Q: What does DFT (PBEsol) give for Cs2AlH4F [P4/mmm]?
A: The formation energy is -0.85 eV atom⁻¹.